DFT results

K₂Al₂As₂O₇ [P-3m1]; HSE06; computed minimum direct band gap 5.72 eV
Cr₂VSe₄ [C2/m]; HSE06; computed minimum direct band gap 1.41 eV
MnRuO4 [P21/c]; r2SCAN+U; computed minimum direct band gap 0.56 eV
Sr₂Co₂O₅ [Cmmm]; r2SCAN+U; computed minimum direct band gap 1.55 eV
CsCdScSe₃ [Cmcm]; HSE06; computed minimum direct band gap 2.72 eV
NaBa2IO6 [Fm-3m]; HSE06; computed minimum direct band gap 4.45 eV
In₄S₅ [Pm]; HSE06; computed minimum direct band gap 2.41 eV; density ρ 3.45 g/cc; formation energy with respect to competing phases 32 meV/atom
Hg₃AsSe₄Cl [P6₃mc]; HSE06; computed minimum direct band gap 2.28 eV; computed SOC-corrected band gap 1.86 eV
XeO₂F₂ [Fmm2]; HSE06; computed minimum direct band gap 4.68 eV
Lu2MgSe4 [Fd-3m]; HSE06; computed minimum direct band gap 2.27 eV
KCoPt₃O₈ [Cm], nonmagnetic calculation; r²SCAN; computed minimum direct band gap 1.15 eV
Na₂RaSiO₄ [P2₁/m]; r²SCAN; computed minimum direct band gap 4.15 eV
Cs₃SbS₂F₄ [P-1]; HSE06; computed minimum direct band gap 2.55 eV
CuZn2GaTe4 [I-42m]; HSE06; computed minimum direct band gap 1.68 eV; density ρ 5.67 g/cc
Ba₅CaC₁₂O₁₂N₁₂ [R32]; HSE06; computed minimum direct band gap 5.90 eV
BaSr2PbSe4 [Pmmm]; HSE06; computed minimum direct band gap 2.53 eV; computed SOC-corrected band gap 2.04 eV